According to r²SCAN, CsBrF4 (space group Immm) has an energy above hull of 0.0 meV/atom, a cohesive energy of 2.67 eV/atom and a density of 4.07 g/cm³.
In the lab, Cs2OsCl6 (Fm-3m) shows a density of 4.24 g/cm³ (cubic). According to r²SCAN+rVV10, Cs2OsCl6 (space group Fm-3m) has an energy above hull of 0.0 meV/atom, a cohesive energy of 3.56 eV/atom, a density of 4.28 g/cm³ and a formation energy with spin-orbit coupling of -1.566 eV/atom.
At the r²SCAN+rVV10 level, Rb2NaNbS4 (space group P-1) shows an energy above hull of 0.0 meV/atom, a cohesive energy of 4.16 eV/atom and a density of 2.93 g/cm³.
At the r²SCAN+U level, HgNiPuO6 (space group C2/c) shows an energy above hull of 91 meV/atom, a density of 8.02 g/cm³ and a formation energy with spin-orbit coupling of -1.582 eV/atom.
In the lab, LiVO3 (C2/c) shows a density of 3.005 g/cm³ (single crystal, Archimedes). According to r²SCAN, monoclinic LiVO3 (space group C2/c) has an energy above hull of 0.0 meV/atom, a cohesive energy of 5.48 eV/atom and a density of 3.03 g/cm³.
According to r²SCAN, K2Cu3RhF12 (space group C2) has an energy above hull of 31 meV/atom, a cohesive energy of 3.75 eV/atom and a density of 3.65 g/cm³.
According to r²SCAN+U+rVV10, CsRbCo2Br8 (space group P-1) has an energy above hull of 130 meV/atom and a density of 3.83 g/cm³.
According to r²SCAN, La2NTeF (space group I-4m2) has an energy above hull of 79 meV/atom, a cohesive energy of 5.73 eV/atom, a density of 6.37 g/cm³ and a formation energy with spin-orbit coupling of -2.569 eV/atom.
According to r²SCAN+U, Na2Ca3PuO6 (space group C2/m) has an energy above hull of 0.0 meV/atom and a density of 5.12 g/cm³.
According to r²SCAN+rVV10, C16H20Cl2N4O4 (space group C2) has an energy above hull of 168 meV/atom, a cohesive energy of 4.77 eV/atom and a density of 1.52 g/cm³.
At the r²SCAN+U level, KMo5O13 (space group P21) shows an energy above hull of 49 meV/atom and a density of 4.79 g/cm³.
According to r²SCAN, AcAg2BSe4 (space group I222) has an energy above hull of 21 meV/atom, a cohesive energy of 4.05 eV/atom, a density of 6.93 g/cm³ and a formation energy with spin-orbit coupling of -0.854 eV/atom.